- cubic Ge6 Ru7 Sc4 (space group No. 229): DFT-r2SCAN isochoric heat capacity CV at T = 50 K 99 J/(mol K), isochoric heat capacity CV at T = 100 K 258 J/(mol K), isochoric heat capacity CV at T = 200 K 369 J/(mol K), isochoric heat capacity CV at T = 298 K 398 J/(mol K), isochoric heat capacity CV at T = 600 K 416 J/(mol K), isochoric heat capacity CV at T = 1000 K 422 J/(mol K)
- monoclinic B1 C1 Pr2 (space group No. 12): r2SCAN+rVV10 isochoric heat capacity CV at T = 50 K 25.6 J/(mol K), isochoric heat capacity CV at T = 100 K 45.6 J/(mol K), isochoric heat capacity CV at T = 200 K 68.0 J/(mol K), isochoric heat capacity CV at T = 298 K 79.6 J/(mol K), isochoric heat capacity CV at T = 600 K 92.4 J/(mol K), isochoric heat capacity CV at T = 1000 K 96.8 J/(mol K)
- rhombohedral tristrontium dibismuthide (Sr3Bi2) (space group No. 148): r2SCAN+rVV10 isochoric heat capacity CV at T = 50 K 77.5 J/(mol K), isochoric heat capacity CV at T = 100 K 109.0 J/(mol K), isochoric heat capacity CV at T = 200 K 120.5 J/(mol K), isochoric heat capacity CV at T = 298 K 122.5 J/(mol K), isochoric heat capacity CV at T = 600 K 124.0 J/(mol K), isochoric heat capacity CV at T = 1000 K 124.5 J/(mol K)
- β-tungsten disilicide (WSi2): DFT-r2SCAN isochoric heat capacity CV at T = 50 K 7.5 J/(mol K), isochoric heat capacity CV at T = 100 K 27.3 J/(mol K), isochoric heat capacity CV at T = 200 K 53.4 J/(mol K), isochoric heat capacity CV at T = 298 K 63.6 J/(mol K), isochoric heat capacity CV at T = 600 K 71.7 J/(mol K), isochoric heat capacity CV at T = 1000 K 73.8 J/(mol K); vs expt.: WSi2 (I4/mmm): heat capacity = 64.27 J/(mol K) (298.15 K)
- BaSrNF (space group R3m): DFT-r2SCAN isochoric heat capacity CV at T = 50 K 30.4 J/(mol K), isochoric heat capacity CV at T = 100 K 62.4 J/(mol K), isochoric heat capacity CV at T = 200 K 85.2 J/(mol K), isochoric heat capacity CV at T = 298 K 92.4 J/(mol K), isochoric heat capacity CV at T = 600 K 98.0 J/(mol K), isochoric heat capacity CV at T = 1000 K 99.2 J/(mol K)
- Ba2MgSnS5 (space group Cmc21): r2SCAN+rVV10 isochoric heat capacity CV at T = 50 K 70.2 J/(mol K), isochoric heat capacity CV at T = 100 K 136.8 J/(mol K), isochoric heat capacity CV at T = 200 K 191.7 J/(mol K), isochoric heat capacity CV at T = 298 K 207.9 J/(mol K), isochoric heat capacity CV at T = 600 K 220.5 J/(mol K), isochoric heat capacity CV at T = 1000 K 223.2 J/(mol K)
- rock-salt indium arsenide (InAs) (space group No. 225): DFT-r2SCAN isochoric heat capacity CV at T = 50 K 26.8 J/(mol K), isochoric heat capacity CV at T = 100 K 41.4 J/(mol K), isochoric heat capacity CV at T = 200 K 47.6 J/(mol K), isochoric heat capacity CV at T = 298 K 48.8 J/(mol K), isochoric heat capacity CV at T = 600 K 49.6 J/(mol K), isochoric heat capacity CV at T = 1000 K 49.8 J/(mol K); vs expt.: InAs (cubic, F-43m): heat capacity = 47.78 J/(mol K)
- cubic Au1 In5 S8 (space group No. 216): DFT-r2SCAN isochoric heat capacity CV at T = 50 K 105 J/(mol K), isochoric heat capacity CV at T = 100 K 204 J/(mol K), isochoric heat capacity CV at T = 200 K 295 J/(mol K), isochoric heat capacity CV at T = 298 K 322 J/(mol K), isochoric heat capacity CV at T = 600 K 342 J/(mol K), isochoric heat capacity CV at T = 1000 K 347 J/(mol K)